Computed values

## trigonal SrCaAg2P2 (No. 164)
r2SCAN results
unit cell volume: 132.4 Å³
number of formula units Z: 1

## InCu (Pm-3m)
PBE results
conventional cell volume (2 atoms): 36.08 Å³
volume per atom: 18.04 Å³

## tetragonal FeGa3 (No. 136)
PBE results
cell volume V: 260.2 Å³
number of atoms in the cell: 16
volume per atom: 16.26 Å³

## tetragonal Fe3Co3Ni4 (No. 99)
MACE-MPA-0 (machine-learned potential) results
conventional cell volume (10 atoms): 112.5 Å³

## Pt2RhAl (P4/mmm)
HSE06 results
cell volume (Z = 1): 56.81 Å³

## rhombohedral Zr2PtNiGe2 (No. 160)
LDA results
unit cell volume (hexagonal axes): 315.7 Å³
number of formula units Z: 3
volume per atom: 17.54 Å³

## Ti2ReB2 (P4/mbm)
PBE results
unit cell volume: 112.1 Å³
number of formula units Z: 2
volume per atom: 11.21 Å³

## Ta2NbCN2 (Pm)
HSE03+SOC results
unit-cell volume: 69.24 Å³
number of atoms in the cell: 6